Computed values

At the r²SCAN+rVV10 level, a-Al0.59Si0.22La0.19O1.61 (remark: a learned potential made the glass) shows a vibrational entropy at 300 K of 1.94 k_B per atom and a zero-point energy of 87.1 meV/atom.

According to r²SCAN+rVV10, amorphous Hf71Al22Ti7 oxide (remark: a learned potential made the glass) has a vibrational entropy at 300 K of 2.26 k_B per atom and a zero-point energy of 72.6 meV/atom.

According to r²SCAN, B16Fe72Zr12 metallic glass (remark: a learned potential made the glass) has a vibrational entropy at 300 K of 3.27 k_B per atom and a zero-point energy of 44.7 meV/atom.

According to r²SCAN+rVV10, a-Si0.64B0.36O1.82 (remark: a learned potential made the glass) has a vibrational entropy at 300 K of 1.68 k_B per atom and a zero-point energy of 113 meV/atom.

At the r²SCAN+rVV10 level, amorphous Zr61Al39 oxynitride with 44% N (remark: a learned potential made the glass) shows a vibrational entropy at 300 K of 2.01 k_B per atom and a zero-point energy of 76.9 meV/atom.

At the r²SCAN+rVV10 level, a-Si0.9Y0.1OxNy (N/(N+O) = 0.48) (remark: a learned potential made the glass) shows a vibrational entropy at 300 K of 1.49 k_B per atom and a zero-point energy of 104 meV/atom.

At the r²SCAN+rVV10 level, a-Ge28Sb9Te63 (remark: a learned potential made the glass) shows a vibrational entropy at 300 K of 5.74 k_B per atom and a zero-point energy of 19.5 meV/atom.

At the r²SCAN+rVV10 level, a-Sb23Sn9Te68 (remark: a learned potential made the glass) shows a vibrational entropy at 300 K of 6.17 k_B per atom and a zero-point energy of 16.2 meV/atom.

At the r²SCAN level, B14Co50Fe36 metallic glass (remark: a learned potential made the glass) shows a vibrational entropy at 300 K of 3.18 k_B per atom and a zero-point energy of 44.7 meV/atom.

At the r²SCAN+rVV10 level, a-Ga10Ge15Se75 (remark: a learned potential made the glass) shows a vibrational entropy at 300 K of 4.91 k_B per atom and a zero-point energy of 27.4 meV/atom.

According to r²SCAN+rVV10, amorphous Sb11Se89 has a vibrational entropy at 300 K of 5.45 k_B per atom and a zero-point energy of 23.2 meV/atom.

At the r²SCAN+rVV10 level, a-Ge6Sb40Te54 (remark: a learned potential made the glass) shows a vibrational entropy at 300 K of 6.01 k_B per atom and a zero-point energy of 17.4 meV/atom.